Simulation summary

With r2SCAN+rVV10, we obtain for Y3As2Te in P-3m1 a modulus of rigidity of 52 GPa and a Young modulus of 127 GPa.

Calculations on orthorhombic Sc8Mg in No. 69 with r2SCAN yield a magnetic moment of 0.05 Bohr magnetons per atom.